DFT results

compound	symmetry	system	method	remark	magnetic moment [μB per atom]
In₂Ca₅P₆	Pbam, no. 55	-	r²SCAN	-	0.00
Pd₆CrMo	P4/mmm, no. 123	-	r²SCAN	-	0.00
WMnSr₂O₆	P2₁/c, no. 14	-	r²SCAN+rVV10	not the ground state	0.50
PdFe₄Hf	F-43m, no. 216	strained +6.75% in shear between [110] and [001]	r²SCAN	-	1.59